- monoclinic Mg3Na2F8 (space group C2/m): HSE06 theoretical band gap 9.01 eV
- tetragonal GaMg2CuSe4 (space group I-42m): HSE06 theoretical band gap 2.21 eV